Formula	Symmetry	Case	Functional	Result
Ga<sub>2</sub>InP<sub>3</sub>	P3m1	-	DFT (PBE)	heat of formation -0.33 eV per atom
MnN<sub>4</sub>Sc<sub>2</sub>Ta	Cmcm	-	r2SCAN meta-GGA	maximum local magnetic moment 3.18 μB; saturation magnetic polarisation J<sub>s</sub> 0.00 T; absolute value of the spin polarization at E<sub>F</sub> 0.0 %; magnetic energy difference ΔE = E<sub>other</sub> − E<sub>FM</sub> (lowest-energy other order) -113 meV per magnetic atom
NiAs-type magnesium selenide	P6<sub>3</sub>/mmc	-	SCAN	mean atomic volume 20.4 Å3/atom
LaPdPb2	P4/mmm	-	PET-OMAD-S (machine-learned potential)	mean atomic volume 25.2 Å3/atom
Br<sub>4</sub>Se<sub>6</sub>	C2/m	-	HSE06 hybrid DFT	computed E<sub>gap</sub> 1.65 eV
perovskite cesium cadmium fluoride	-	-	DFT (PBEsol)	lowest optical-branch frequency at the BZ center (negative for an imaginary mode) 77.25 cm-1; Tr(κ<sub>L</sub>)/3 at room temperature 1.478 W m-1 K-1; mean κ<sub>lat</sub> of the monoisotopic crystal at room temperature 1.481 W m-1 K-1
Be<sub>2</sub>Cd<sub>2</sub>S<sub>3</sub>Te	P3m1	Cd<sub>Be</sub><sup>×</sup> center (site 1 of 2), 32-atom cell, μ<sub>i</sub> = μ<sub>i</sub>(pure element)	DFT (PBE)	E<sub>form</sub> 0.12 eV
MgGeN2	Pmc21	-	HSE06 hybrid DFT	mean atomic volume 11.7 Å3/atom